Simulation summary

* Zn4Cu5Pt [#12]: DFT (r2SCAN) colour CIELAB (L*) 85, colour CIELAB (a*) 4, colour CIELAB (b*) 12, colour CIELAB (C*) 13
* titanium aluminum carbide 312 [#194]: DFT (r2SCAN) colour CIELAB (L*) 74, colour CIELAB (a*) 2, colour CIELAB (b*) -3, colour CIELAB (C*) 3
* TaBaS3 [#221]: DFT (r2SCAN) colour CIELAB (L*) 54, colour CIELAB (a*) 0.00, colour CIELAB (b*) -20, colour CIELAB (C*) 20
* PdBa2Si3 [#69]: DFT (r2SCAN) colour CIELAB (L*) 62, colour CIELAB (a*) 8, colour CIELAB (b*) -8, colour CIELAB (C*) 11
* ordered Ba0.5Sr0.5Ag [#38]: DFT (r2SCAN) colour CIELAB (L*) 77, colour CIELAB (a*) 3, colour CIELAB (b*) -2, colour CIELAB (C*) 4
* ScPtSn [P-62m]: DFT (r2SCAN) colour CIELAB (L*) 77, colour CIELAB (a*) -4, colour CIELAB (b*) 0.00, colour CIELAB (C*) 4
* La3CuAg2 [P4/mmm]: DFT (r2SCAN) colour CIELAB (L*) 76, colour CIELAB (a*) -3, colour CIELAB (b*) 1, colour CIELAB (C*) 3
* LaCoAl11 [C2/m]: DFT (r2SCAN) colour CIELAB (L*) 88, colour CIELAB (a*) 0.00, colour CIELAB (b*) 2, colour CIELAB (C*) 2
* trititanium aluminide [#59]: DFT (r2SCAN) colour CIELAB (L*) 79, colour CIELAB (a*) 1, colour CIELAB (b*) 0.00, colour CIELAB (C*) 1
* tricopper antimonide [#225]: DFT (r2SCAN) colour CIELAB (L*) 86, colour CIELAB (a*) -1, colour CIELAB (b*) -1, colour CIELAB (C*) 1
* Cu2PdSrSi [#44]: DFT (r2SCAN) colour CIELAB (L*) 78, colour CIELAB (a*) 0.00, colour CIELAB (b*) 2, colour CIELAB (C*) 2
* Sn5Li2 [#127]: DFT (r2SCAN) colour CIELAB (L*) 95, colour CIELAB (a*) -1, colour CIELAB (b*) 0.00, colour CIELAB (C*) 1
* IrY2Sb [#38]: DFT (r2SCAN) colour CIELAB (L*) 76, colour CIELAB (a*) -1, colour CIELAB (b*) -4, colour CIELAB (C*) 4
* Bi2SnPt2 [#11]: r2SCAN+rVV10 colour CIELAB (L*) 82, colour CIELAB (a*) -1, colour CIELAB (b*) 7, colour CIELAB (C*) 7
* CuPdCaP2 [#119]: DFT (r2SCAN) colour CIELAB (L*) 70, colour CIELAB (a*) 0.00, colour CIELAB (b*) 3, colour CIELAB (C*) 3
* Sr2Pd4InBi3 [P-4m2]: r2SCAN+rVV10 colour CIELAB (L*) 77, colour CIELAB (a*) 5, colour CIELAB (b*) 26, colour CIELAB (C*) 26